- cubic Sn₃As₄ in P4̄3m, holes: r²SCAN + spin-orbit coupling (remark: The undoped crystal's own electrons and holes change the coefficient by 10 μV/K or more up to 10¹⁹ per cm³ at 900 K, and the second set's often at heavier doping and lower temperature too. Those values hang on the gap, and on giving electrons and holes the same relaxation time. r2SCAN usually makes a gap too narrow. HSE06 gives these bands a gap of 1.09 eV) thermoelectric power at 600 K and a carrier density of 1e+18 cm⁻³ 707 μV K⁻¹, thermoelectric power at 600 K and a carrier density of 1e+19 cm⁻³ 512 μV K⁻¹, thermoelectric power at 600 K and a carrier density of 1e+20 cm⁻³ 314 μV K⁻¹, thermoelectric power at 600 K and a carrier density of 1e+21 cm⁻³ 126 μV K⁻¹
- monoclinic tantalum diarsenide in C2/m, electrons: r²SCAN + spin-orbit coupling (remark: The undoped crystal's own electrons and holes change the coefficient by 10 μV/K or more up to 10²⁰ per cm³ at 300 K, up to 10²⁰ at 600 K and up to 10²⁰ at 900 K, and the second set's often at heavier doping and lower temperature too. Those values, of which some even have their sign reversed, hang on the overlap, and on giving electrons and holes the same relaxation time. r2SCAN can close a real gap. HSE06 gives these bands no gap) thermoelectric power at 600 K and a carrier density of 1e+18 cm⁻³ -15 μV K⁻¹, thermoelectric power at 600 K and a carrier density of 1e+19 cm⁻³ -17 μV K⁻¹, thermoelectric power at 600 K and a carrier density of 1e+20 cm⁻³ -37 μV K⁻¹, thermoelectric power at 600 K and a carrier density of 1e+21 cm⁻³ -52 μV K⁻¹
- orthorhombic PtGeS in Pca2₁, electrons: r²SCAN + spin-orbit coupling (remark: The undoped crystal's own electrons and holes change the coefficient by 10 μV/K or more up to 10¹⁸ per cm³ at 900 K, and the second set's often at heavier doping and lower temperature too. Those values hang on the gap, and on giving electrons and holes the same relaxation time. r2SCAN usually makes a gap too narrow. HSE06 gives these bands a gap of 1.39 eV) thermoelectric power at 600 K and a carrier density of 1e+18 cm⁻³ -538 μV K⁻¹, thermoelectric power at 600 K and a carrier density of 1e+19 cm⁻³ -344 μV K⁻¹, thermoelectric power at 600 K and a carrier density of 1e+20 cm⁻³ -174 μV K⁻¹, thermoelectric power at 600 K and a carrier density of 1e+21 cm⁻³ -80 μV K⁻¹
- orthorhombic LaInS₃ in Pnma, holes: HSE06 + spin-orbit coupling thermoelectric power at 600 K and a carrier density of 1e+18 cm⁻³ 702 μV K⁻¹, thermoelectric power at 600 K and a carrier density of 1e+19 cm⁻³ 504 μV K⁻¹, thermoelectric power at 600 K and a carrier density of 1e+20 cm⁻³ 307 μV K⁻¹, thermoelectric power at 600 K and a carrier density of 1e+21 cm⁻³ 117 μV K⁻¹
- alpha-rhombohedral boron, holes: HSE06 + spin-orbit coupling thermoelectric power at 600 K and a carrier density of 1e+18 cm⁻³ 480 μV K⁻¹, thermoelectric power at 600 K and a carrier density of 1e+19 cm⁻³ 285 μV K⁻¹, thermoelectric power at 600 K and a carrier density of 1e+20 cm⁻³ 119 μV K⁻¹
- orthorhombic Ca₃CrN₄ in Pnma, electrons: r²SCAN + spin-orbit coupling thermoelectric power at 600 K and a carrier density of 1e+18 cm⁻³ -669 μV K⁻¹, thermoelectric power at 600 K and a carrier density of 1e+19 cm⁻³ -471 μV K⁻¹, thermoelectric power at 600 K and a carrier density of 1e+20 cm⁻³ -276 μV K⁻¹, thermoelectric power at 600 K and a carrier density of 1e+21 cm⁻³ -107 μV K⁻¹
- tetragonal Ag₂BeGeS₄ in I4̄, electrons: r²SCAN + spin-orbit coupling thermoelectric power at 600 K and a carrier density of 1e+18 cm⁻³ -437 μV K⁻¹, thermoelectric power at 600 K and a carrier density of 1e+19 cm⁻³ -252 μV K⁻¹, thermoelectric power at 600 K and a carrier density of 1e+20 cm⁻³ -140 μV K⁻¹, thermoelectric power at 600 K and a carrier density of 1e+21 cm⁻³ -63 μV K⁻¹
- monoclinic GaAl₂N₃ in Cm, electrons: r²SCAN + spin-orbit coupling thermoelectric power at 600 K and a carrier density of 1e+18 cm⁻³ -418 μV K⁻¹, thermoelectric power at 600 K and a carrier density of 1e+19 cm⁻³ -227 μV K⁻¹, thermoelectric power at 600 K and a carrier density of 1e+20 cm⁻³ -78 μV K⁻¹
- monoclinic Pb₂As₃O₆Br in P2₁/m, electrons: r²SCAN + spin-orbit coupling thermoelectric power at 600 K and a carrier density of 1e+18 cm⁻³ -678 μV K⁻¹, thermoelectric power at 600 K and a carrier density of 1e+19 cm⁻³ -480 μV K⁻¹, thermoelectric power at 600 K and a carrier density of 1e+20 cm⁻³ -285 μV K⁻¹, thermoelectric power at 600 K and a carrier density of 1e+21 cm⁻³ -108 μV K⁻¹
- orthorhombic Sr₃In₅ in Cmcm, electrons: HSE06 + spin-orbit coupling thermoelectric power at 600 K and a carrier density of 1e+18 cm⁻³ 12 μV K⁻¹, thermoelectric power at 600 K and a carrier density of 1e+19 cm⁻³ 12 μV K⁻¹, thermoelectric power at 600 K and a carrier density of 1e+20 cm⁻³ 13 μV K⁻¹, thermoelectric power at 600 K and a carrier density of 1e+21 cm⁻³ 22 μV K⁻¹
- α-strontium disilicide, holes: HSE06 + spin-orbit coupling thermoelectric power at 600 K and a carrier density of 1e+18 cm⁻³ 93 μV K⁻¹, thermoelectric power at 600 K and a carrier density of 1e+19 cm⁻³ 100 μV K⁻¹, thermoelectric power at 600 K and a carrier density of 1e+20 cm⁻³ 125 μV K⁻¹, thermoelectric power at 600 K and a carrier density of 1e+21 cm⁻³ 52 μV K⁻¹
- tetragonal Zr₂TiO₆ in P4₂/mnm, holes: r²SCAN + spin-orbit coupling thermoelectric power at 600 K and a carrier density of 1e+18 cm⁻³ 671 μV K⁻¹, thermoelectric power at 600 K and a carrier density of 1e+19 cm⁻³ 472 μV K⁻¹, thermoelectric power at 600 K and a carrier density of 1e+20 cm⁻³ 277 μV K⁻¹, thermoelectric power at 600 K and a carrier density of 1e+21 cm⁻³ 106 μV K⁻¹